We ran r²SCAN on AuSn (Pnma) and found that its highest phonon energy is 18 meV. When holes in LaIr4B4 (P42/n) is calculated with r2SCAN with spin–orbit coupling (remark: The undoped crystal's own electrons and holes change the coefficient by 10 μV/K or more up to 10²¹ per cm³ at 300 K, up to 10²¹ at 600 K and up to 10²¹ at 900 K, and the second set's often at heavier doping and lower temperature too. Those values, of which some even have their sign reversed, hang on the overlap, and on giving electrons and holes the same relaxation time. r2SCAN can close a real gap. HSE06 gives these bands no gap), the Seebeck coefficient at 600 K (doping 1e+18 per cm³) is 8 μV/K, the Seebeck coefficient at 600 K (doping 1e+19 per cm³) is 8 μV/K, the Seebeck coefficient at 600 K (doping 1e+20 per cm³) is 8 μV/K and the Seebeck coefficient at 600 K (doping 1e+21 per cm³) is 8 μV/K. When In₂LaPt (Cmcm, no. 63) is calculated with r²SCAN (remark: metallic, and in good metals electrons carry most of the heat), the bulk over shear modulus is 2.77, the longitudinal sound speed is 3.58 km/s, the transverse sound speed is 1.77 km/s, the mean sound speed is 1.99 km/s, the Debye temperature is 206 K and the minimum lattice thermal conductivity is 0.48 W/(m K). When FO₂W (Pc, no. 7) is calculated with r2SCAN+U, the mean Bader charge (W) is 2.98 e, the mean Bader charge (O) is -1.11 e and the mean Bader charge (F) is -0.75 e. When La₄MnOSe₆ (P6₃mc, no. 186) is calculated with r²SCAN, the mean field temperature is 83 K, the Curie Weiss temperature is -94 K, the magnon bandwidth is 8.0 meV and the fastest magnon speed is 4.3 km/s. When HfPd₂Y (R3̄m, no. 166) is calculated with r²SCAN, the plasma frequency is 4.16 eV, the rms Fermi velocity is 4.48 ×10⁵ m/s, the resistivity times mean free path is 13.8 ×10⁻¹⁶ Ω m², the lowest plasma frequency is 3.36 eV, the highest plasma frequency is 4.50 eV and the resistivity times mean free path along best axis is 12.1 ×10⁻¹⁶ Ω m². When NpO₆SrTm (P3̄1c, no. 163) is calculated with HSE06 (remark: 4f levels left out), the calculated least direct gap is 3.21 eV, the calculated band gap with spin-orbit coupling is 2.85 eV and the calculated least direct gap with spin-orbit coupling is 2.87 eV. When hole carriers in ordered MgTe₀.₂Se₀.₈ (I4̄m2, no. 119) is calculated with HSE06 with spin–orbit coupling, the Seebeck coefficient at 300 K (doping 1e+18 per cm³) is 628 μV/K, the Seebeck coefficient at 300 K (doping 1e+19 per cm³) is 431 μV/K, the Seebeck coefficient at 300 K (doping 1e+20 per cm³) is 241 μV/K and the Seebeck coefficient at 300 K (doping 1e+21 per cm³) is 66 μV/K. When hole carriers in BaH₆IrNa (F4̄3m, no. 216) is calculated with r2SCAN with spin–orbit coupling (remark: The holes are so heavy that they may hop rather than move in bands, which the calculation assumes), the Seebeck coefficient at 900 K (doping 1e+18 per cm³) is 834 μV/K, the Seebeck coefficient at 900 K (doping 1e+19 per cm³) is 636 μV/K, the Seebeck coefficient at 900 K (doping 1e+20 per cm³) is 437 μV/K and the Seebeck coefficient at 900 K (doping 1e+21 per cm³) is 234 μV/K. When Co2Ni3Pt3 (Immm) is calculated with r²SCAN, the electrons per atom (filled shells, Co 3d) is 7.7, the band centre from the Fermi level (filled shells, Co 3d) is -2.85 eV, the electrons per atom (filled shells, Ni 3d) is 8.8, the band centre from the Fermi level (filled shells, Ni 3d) is -2.04 eV, the electrons per atom (filled shells, Pt 5d) is 9.0 and the band centre from the Fermi level (filled shells, Pt 5d) is -3.84 eV. We ran r²SCAN on Cd₃₁MnO₁₆Te₁₆ (C2, no. 5) (remark: the magnetic order is undecided) and found that its largest atomic moment is 3.87 μB, its magnetisation is 0.04 T and its lead of parallel spins over the best other order is 0.0 meV per magnetic atom. When AsInSe₃ (C2/m, no. 12) is calculated with r2SCAN+rVV10, the bulk over shear modulus is 2.92, the longitudinal sound speed is 2.46 km/s, the transverse sound speed is 1.20 km/s, the mean sound speed is 1.34 km/s, the Debye temperature is 130 K and the minimum lattice thermal conductivity is 0.28 W/(m K).